Simulation summary

DFT-HSE06 predicts that orthorhombic RuIr2ZnGa2Ge2 (Pnna) has a free path beyond which half of the heat is carried at 300 K by the Boltzmann equation in HSE06 of 34.0 nm and a share of the heat-carrying phonons' scattering that is by four-phonon collisions at 300 K by the Boltzmann equation in HSE06 of 8.9 %.